{"compound": "CsMnHfS3", "space_group": "Cmcm", "method": "DFT-r2SCAN", "computed energy gap Eg in the insulating spin channel [eV]": 1.22}
{"compound": "Sr2ZnTaO6", "space_group": "No. 12", "method": "DFT-r2SCAN", "computed energy gap Eg in the insulating spin channel [eV]": 4.95}
{"compound": "Sr5Ca3Mn6Fe2O24", "space_group": "No. 6", "method": "r²SCAN+U", "computed energy gap Eg in the insulating spin channel [eV]": 0.64}
{"compound": "Cs3Cr2Br7", "space_group": "I4/mmm", "method": "r²SCAN+U+rVV10", "computed energy gap Eg in the insulating spin channel [eV]": 4.86}
{"compound": "Rb3Ce3MgSe8", "space_group": "No. 166", "method": "r²SCAN+rVV10", "computed energy gap Eg in the insulating spin channel [eV]": 1.59}